Calculated properties

MgSiO3 in P-1
functional: r2SCAN
volumetric mass density: 3.20 g cm⁻³
E_hull (compound itself excluded from the hull): 107 meV atom⁻¹
cohesive energy: 5.94 eV atom⁻¹
observed: MgSiO3 (enstatite, orthorhombic, Pbca): density 3.2 g/cm³